Crystal & Symmetry & lab value & Method & Result \\
\hline
fcc platinum & - & electron–phonon coupling constant 0.6 (empirical, from tunnelling, Tc and specific heat), superconducting temperature 0.0019 K (only powdered Pt superconducts) & PBEsol with spin–orbit coupling & λe-ph 0.46; Tc 0.53 K; superconducting critical temperature Tc (anisotropic calculation) 0.66 K; superconducting transition temperature from the McMillan formula 0.60 K; Tc^AD 0.61 K; superconducting energy gap 0.080 meV \\
CuNiSc & No. 63 & - & r2SCAN & λe-ph 0.33; partial λ of the lowest three phonon branches relative to λ_tot 32 %; Tc 0.00 K; superconducting critical temperature Tc (anisotropic calculation) 0.00 K; Sommerfeld constant γ including the electron-phonon factor (1 + λ) 6.5 mJ/(K² mol of formula units); total density of states at EF (spin up + spin down) 0.69 per eV per atom \\
TiNiIrZn & I-4m2 & - & r2SCAN & λe-ph 0.22; partial λ of the lowest three phonon branches relative to λ_tot 43 %; Tc 0.00 K; superconducting critical temperature Tc (anisotropic calculation) 0.00 K; Sommerfeld constant γ including the electron-phonon factor (1 + λ) 3.8 mJ/(K² mol of formula units); total density of states at EF (spin up + spin down) 0.33 per eV per atom \\
AlPdY4 & No. 216 & - & r2SCAN & λe-ph 0.52; partial λ of the lowest three phonon branches relative to λ_tot 8 %; Tc 1.0 K; superconducting critical temperature Tc (anisotropic calculation) 1.0 K; superconducting transition temperature from the McMillan formula 1.2 K; Tc^AD 1.2 K \\